When Au2 In2 Ni1 Pd1 Zr2 (P-4m2, No. 115) is calculated with r2SCAN, the ε2^inter(0.5 eV) is 21, the ε2^inter(0.75 eV) is 29, the ε2^inter(1 eV) is 27, the ε2^inter(1.25 eV) is 22, the ε2^inter(1.5 eV) is 18 and the ε2^inter(2 eV) is 13.

When B1 Ga1 Zr2 (R-3m, No. 166) (+1% biaxial strain in the (11-20) plane) is calculated with r2SCAN, the lattice parameter c is 20.57 Å, the ρ_calc is 6.082 g cm⁻³, the average nearest-neighbour interatomic distance is 2.527 Å, the distance from zirconium to the closest atom in its first coordination shell is 2.404 Å, the longest Zr–X distance (X = first-shell neighbor) is 2.426 Å and the (11-20) out-of-plane strain is -0.647 %.

We ran r2SCAN on Mg6 Pd1 Sn1 (P4/mmm, No. 123) and found that its G is 26.3 GPa, its Young's modulus is 68.2 GPa, its transverse contraction ratio is 0.30, its ρ_calc is 3.83 g cm⁻³, its bulk modulus −V(∂P/∂V) is 55.7 GPa and its AU is 0.75.

We ran r2SCAN+rVV10 on Ac1 Cs1 I6 K2 (R3, No. 146) and found that its cesium 5p occupation number per atom is 6.0, its mean energy of the filled cesium 5p states measured from the valence band edge is -6.96 eV, its potassium 3p occupation number per atom is 6.0, its mean energy of the filled potassium 3p states measured from the valence band edge is -12.31 eV, its actinium 6d occupation number per atom is 1.7 and its actinium 5f occupation number per atom is 0.5.

We ran r2SCAN+U on NaCoCrF6 (P-31c) and found that its mean Co spin moment together with the spin it induces in its surroundings is 3 μB and its mean Cr spin moment together with the spin it induces in its surroundings is 3 μB.

We ran r2SCAN+rVV10 on Se6 Y5 (C2/m, No. 12) and found that its N(EF) is 0.39 per eV per atom.

We ran r2SCAN with spin–orbit coupling on electrons in ordered Sn0.5Ge0.5Te (Pm, No. 6) (remark: The undoped crystal's own electrons and holes change the coefficient by 10 μV/K or more up to 10¹⁸ per cm³ at 300 K, up to 10¹⁹ at 600 K and up to 10²⁰ at 900 K, and the second set's often at heavier doping and lower temperature too. Those values, of which some even have their sign reversed, hang on the gap, and on giving electrons and holes the same relaxation time. r2SCAN usually makes a gap too narrow. HSE06 gives these bands a gap of 0.16 eV) and found that its Seebeck coefficient at 900 K and a carrier concentration of 1e+19 cm⁻³ is -47 uV/K, its Seebeck coefficient at 900 K and a carrier concentration of 1e+20 cm⁻³ is -238 uV/K and its Seebeck coefficient at 900 K and a carrier concentration of 1e+21 cm⁻³ is -151 uV/K.

We ran HSE06 with spin–orbit coupling on holes in HgGeSe (Pmn21) and found that its Seebeck coefficient at 600 K and a carrier concentration of 1e+18 cm⁻³ is 137 uV/K, its Seebeck coefficient at 600 K and a carrier concentration of 1e+19 cm⁻³ is 407 uV/K, its Seebeck coefficient at 600 K and a carrier concentration of 1e+20 cm⁻³ is 230 uV/K and its Seebeck coefficient at 600 K and a carrier concentration of 1e+21 cm⁻³ is 83 uV/K.

When Cr1 Fe2 Ga1 (F-43m, No. 216) is calculated with r2SCAN, the optical dielectric constant (real part, 633 nm) is -2.1 and the imaginary permittivity ε″ at 633 nm is 21.

When Ba3 O8 Sb2 (R-3m, No. 166) is calculated with HSE06, the HSE06 bulk modulus is 69 GPa, the HSE06 shear modulus G is 26 GPa and the HSE06 Young's modulus is 70 GPa.

We ran r2SCAN on CsLiSO3·2H2O (Cm, No. 8) and found that its CBM effective mass is 1.20 m_e.

We ran r2SCAN+rVV10 on C14H13NO4 (Pc, No. 7) and found that its energy above the hull (EAH) is 203 meV/atom, its cohesive energy per atom is 5.09 eV/atom and its ρ_calc is 1.48 g cm⁻³.

We ran r2SCAN on Mg6GaAl (P4/mmm) (remark: metallic, and in good metals electrons carry most of the heat) and found that its electronic thermal conductivity LσT at room temperature (Wiedemann–Franz) is 99 W/mK, its B/G is 1.84, its longitudinal sound velocity is 5.78 km s⁻¹, its sound velocity vT (shear mode) is 3.24 km s⁻¹, its average acoustic velocity is 3.61 km s⁻¹, its θD is 393 K and its minimum phonon thermal conductivity is 0.91 W/mK.

When Br1 C2 Sc3 (P63/mmc, No. 194) is calculated with r2SCAN, the calculated bandgap is 0.85 eV.

We ran r2SCAN on Ca2BN2Cl (Pnma) (remark: without LO-TO splitting) and found that its highest phonon wavenumber at q = 0 (without LO–TO splitting) is 1794 cm^-1.

We ran vdW-DF-C09 on a neutral vanadium vacancy (Vac_V) in O6 Ta2 V1 (C2/m, No. 12) (36-atom cell) and found that its M_tot per cell is 7 μB and its highest spin magnetic moment among all atomic sites is 2.583 μB.

We ran r2SCAN on F6 Hg1 Li1 Rb1 (P312, No. 149) and found that its Vzz at the Rb nucleus is -5.30 ×10²¹ V/m², its EFG asymmetry parameter η at the Rb site is 0.00, its Rb quadrupolar coupling magnitude is 17.1 MHz, its highest nuclear quadrupole resonance frequency of rubidium is 8.56 MHz, its Vzz at the Li nucleus is -0.014 ×10²¹ V/m² and its EFG asymmetry parameter η at the Li site is 0.00.

When tungsten ditelluride (001) deposited on tin disulfide (0001) is calculated with r2SCAN+rVV10, the smallest cross-interface atomic separation is 3.71 Å and the interface dipole barrier is -0.634 eV.

We ran HSE06 on Ba1 O6 Pt1 W1 (P312, No. 149) and found that its lowest optical phonon frequency at Γ (imaginary shown as negative) is 85.37 cm^-1.

We ran r2SCAN with HSE06 band edges on Li on Ca's site in CaZnO2 (Pna21) (remark: further charges may be stable) and found that its zero-phonon energy for electron capture at a centre of charge 0 is 2.85 eV, its Franck-Condon shift dFC for capture of an electron by a center of charge 0 is 0.67 eV, its average vibrational quantum for electron capture by a centre of charge 0 is 60 meV, its S (Huang–Rhys, lower bound) for e⁻ capture at q = 0 is 11.1, its classical electron capture barrier ΔEb (initial charge 0) is 1.78 eV and its luminescence band maximum for radiative capture of an electron by the defect with charge 0 is 2.18 eV.

When C1 In1 Y2 (R-3m, No. 166) is calculated with r2SCAN, the mean interband ε″ (800–2500 nm) is 21.

When Bi1 Fr1 Zn1 (P-6m2, No. 187) is calculated with r2SCAN+rVV10, the volume is 39.2 Å³ per atom.

When ruthenium monosilicide (100) deposited on magnesium oxide (100) is calculated with r2SCAN+rVV10, the W_sep is 0.866 J/m2, the smallest cross-interface atomic separation is 1.87 Å and the interface dipole barrier is 1.91 eV.

When CaCu (Pm-3m) is calculated with HSE06, the bulk modulus B is 35 GPa.